First-principles data

* CaGeO3 wollastonite, point defect Vac_O, Wyckoff position 2i (0.26, 0.32, 0.27), at the chemical potential limit that most favours the defect: r2SCAN with HSE06 band edges (remark: further charges may be stable) formation energy with Fermi level at valence band top (charge +2) -2.54 eV, formation energy with Fermi level at valence band top (charge +1) -0.91 eV, formation energy with Fermi level at valence band top (charge 0) 0.45 eV
* tetragonal EuMo2Ge2N (P4/mmm, No. 123): r2SCAN volume 16 Å³ per atom
* tetragonal Er2Ni2Sn (P4/mbm, No. 127): r2SCAN states at Fermi level with spin-orbit coupling 0.54 per eV per atom
* orthorhombic K3AsSe4 (Pnma, No. 62): r2SCAN+rVV10 formation energy -1.0 eV per atom
* C4H12O14P2Zn (P-1): r2SCAN+rVV10 rms displacement along one axis at 0 K (Zn) 0.046 Å, rms displacement along one axis at 0 K (H) 0.134 Å, rms displacement along one axis at 0 K (C) 0.064 Å, rms displacement along one axis at 0 K (P) 0.045 Å, rms displacement along one axis at 0 K (O) 0.070 Å
* orthorhombic RhCu2Zn4 (Cmmm, No. 65): r2SCAN elastic constant (C11) 148 GPa, elastic constant (C12) 121 GPa, elastic constant (C13) 111 GPa, elastic constant (C22) 212 GPa, elastic constant (C23) 74.0 GPa, elastic constant (C33) 177 GPa
* tetragonal HfGeS (P4/nmm, No. 129): HSE06 (remark: doubtful: it includes the strain energy of another functional's geometry) formation energy -1.2 eV per atom
* orthorhombic NaCu3ZrSe2S2 (Cmm2, No. 35): PBEsol calculated band gap 1.3 eV
* tetragonal Y5Ru4Ga (P4/mmm, No. 123): r2SCAN mean Bader charge (Y) 1.51 e, mean Bader charge (Ru) -1.59 e, mean Bader charge (Ga) -1.18 e
* monoclinic Ta5Fe (C2/m, No. 12): r2SCAN elastic constant (C46) 1.8 GPa
* monoclinic MgAgGaTe3 (Cm, No. 8): PET-OMat-S (machine-learned potential) bulk modulus 37 GPa
* tetragonal Nb2MoAu2 (I4/mmm, No. 139): r2SCAN density 13.09 g/cm³, mean distance to the nearest neighbour 2.809 Å, lattice constant a 3.345 Å, lattice constant c 15.32 Å, mean distance from the Mo site to its 14 nearest neighbours 2.990 Å
* trigonal Ba3CdTe2O9 (P-3m1, No. 164): r2SCAN electrons per atom (filled shells, Te 5p) 1.5, band centre from the Fermi level (filled shells, Te 5p) -7.26 eV, electrons per atom (filled shells, O 2p) 5.1, band centre from the Fermi level (filled shells, O 2p) -4.54 eV
* YNiGa6 (P4/mmm): r2SCAN resistivity times mean free path along worst axis 27.8 ×10⁻¹⁶ Ω m²
* cubic CeRh3 (Pm-3m, No. 221): PBEsol+SOC phonon energy below which half of the resistivity at 77 K lies 15 meV
* cubic Fr2LiPuBr6 (Fm-3m, No. 225): r2SCAN+U energy above hull 0.0 meV/atom, density 5.44 g/cm³
* rock-salt MgO, diffusion of Mg-site Li via Mg vacancies, 3- charge state: RPA+ on HSE06's orbitals (remark: The guest and the vacancy have formal charges of one sign, so they may repel, and be kept together only by the definition; this method missed its lab check) migration barrier (in all three dimensions) 1.42 eV
* monoclinic Mg8Pt2Sn (C2/m, No. 12): r2SCAN electrons per atom (filled shells, Pt 5d) 9.5, band centre from the Fermi level (filled shells, Pt 5d) -3.47 eV, electrons per atom (filled shells, Sn 5s) 1.8, band centre from the Fermi level (filled shells, Sn 5s) -7.58 eV, electrons per atom (filled shells, Sn 5p) 4.4, band centre from the Fermi level (filled shells, Sn 5p) -2.60 eV
* tetragonal ThOSe (P4/nmm, No. 129), point defect Th_i, at the chemical potential limit most favorable to the defect: r2SCAN with HSE06 band edges (remark: further charges may be stable) formation energy with Fermi level in mid gap 5.50 eV
* monoclinic CuPdCl6 (C2/m, No. 12): r2SCAN+rVV10 energy above hull 17 meV/atom, cohesive energy 2.70 eV/atom, density 3.70 g/cm³
* tetragonal MgNbRh2 (I4/mmm, No. 139): r2SCAN elastic constant (C11) 260 GPa, elastic constant (C12) 147 GPa, elastic constant (C13) 165 GPa, elastic constant (C33) 257 GPa, elastic constant (C44) 88.4 GPa, elastic constant (C66) 112 GPa
* rhombohedral Y8As3PTe4 (R-3m, No. 166): r2SCAN+rVV10 volume 26 Å³ per atom
* monoclinic In2(BF4)F (Cm, No. 8): r2SCAN+SOC valence spin splitting 7 meV, conduction spin splitting 2 meV, conduction spin splitting coefficient α 0.35 eV Å
* Cs2LiPuCl6 (Fm-3m): r2SCAN+U formation energy -2.4 eV per atom